Computed values

- monoclinic Ir2CaBa3O9 (C2/c): DFT (r2SCAN) max. atomic-sphere spin moment ms 0.34 μ_B, energy of the most stable non-altermagnetic spin configuration with respect to the most stable altermagnetic one -11 meV per magnetic atom
- Mg2RuSi (P63/mmc): DFT (r2SCAN) (remark: metallic, and in good metals electrons carry most of the heat) B/G 1.89, longitudinal wave speed cL 6.18 km/s, transverse wave speed cT 3.45 km/s, average sound velocity 3.84 km/s, Debye temp. 446 K, minimum lattice thermal conductivity 1.1 W m⁻¹ K⁻¹